We ran r²SCAN+D3(BJ) on niobium disulfide in Pa3̄, cubic and found that its cell volume V (Z = 4) is 222.3 Å³.

When B2 NiAl in Pm-3m is calculated with optB88-vdW, the cell volume V is 24.06 Å³ and the number of formula units Z is 1.

We ran DFT (r2SCAN) on zinc-blende aluminum phosphide and found that its cell volume V (Z = 4) is 163.9 Å³.

We ran optB88-vdW on TaPt₆Ga in P4/mmm, tetragonal and found that its cell volume V (8 atoms) is 126.2 Å³.

When Ba₂AlGe₃ in Pmm2, orthorhombic is calculated with DFT (r2SCAN), the cell volume V (6 atoms) is 168.9 Å³.

When Hf₂TiN₃ in C2/m, monoclinic is calculated with PET-OMat-S (machine-learned potential), the cell volume V is 266.1 Å³ and the number of formula units Z is 4.

We ran rev-vdW-DF2 on ZrSi₂Ge in I4/mmm, tetragonal and found that its cell volume V is 134.9 Å³ and its number of atoms in the cell is 8.

When CuIn5Se8 in P-42m is calculated with DFT (PBEsol), the cell volume V is 378.2 Å³ and the number of atoms in the cell is 14.

We ran r²SCANh on La₁₆YIr₁₅O₄₈ in P1̄, triclinic and found that its cell volume V (Z = 1) is 1022 Å³.

We ran DFT (PBEsol) on SnCd₂Se₂Te in P3̄m1, trigonal and found that its cell volume V is 151.1 Å³, its number of formula units Z is 1 and its volume per atom is 25.18 Å³.

We ran PBE+U on Cs₂Co₃O₄ in C2/c, monoclinic and found that its cell volume V is 621.7 Å³, its number of formula units Z is 4 and its volume per atom is 17.27 Å³.

We ran revTPSS on cubic copper(I) nitride and found that its cell volume V is 54.00 Å³ and its number of atoms in the cell is 4.

We ran SevenNet-0 (machine-learned potential) on ScAgTe2 in P3m1 and found that its cell volume V is 120.1 Å³ and its number of formula units Z is 1.

When Rb2SeCl6 in Fm-3m is calculated with DFT (r2SCAN), the cell volume V is 1023 Å³ and the number of formula units Z is 4.

When Li₂Cu₉NiGa₄S₁₆ in P4̄2m, tetragonal is calculated with DFT (r2SCAN), the cell volume V (32 atoms) is 581.1 Å³.

When Ba₂Ni₅Ge₄ in C2/m, monoclinic is calculated with DFT (r2SCAN), the cell volume V (Z = 2) is 421.0 Å³.

We ran rigid-ion Morse (force field) on ilmenite-type MgSnO3 in R-3 and found that its cell volume V (hexagonal axes, 30 atoms) is 343.6 Å³ and its volume per atom is 11.45 Å³.

When WNb₃ in P4/mmm, tetragonal is calculated with PET-OMat-S (machine-learned potential), the cell volume V (Z = 1) is 70.57 Å³.

We ran r²SCAN+rVV10 on C₁₆H₁₅NO₂ in P1, triclinic and found that its cell volume V (Z = 2) is 625.6 Å³.

We ran DFT (PBEsol) on ZnSiBi₂ in I4̄2d, tetragonal and found that its cell volume V (Z = 4) is 482.4 Å³.

When Te₂Se in Pnnm, orthorhombic is calculated with rev-vdW-DF2, the cell volume V (6 atoms) is 196.2 Å³.

When zirconium titanate in Pmn2₁, orthorhombic is calculated with DFT (PBEsol), the cell volume V (12 atoms) is 225.5 Å³.

We ran DFT (r2SCAN) on CoPt₂Ni₃ in P3̄m1, trigonal and found that its cell volume V is 75.34 Å³ and its number of atoms in the cell is 6.

When SrTaN₂ in R3̄m, rhombohedral is calculated with DFT (PBE), the cell volume V (hexagonal axes) is 160.0 Å³, the number of formula units Z is 3 and the volume per atom is 13.33 Å³.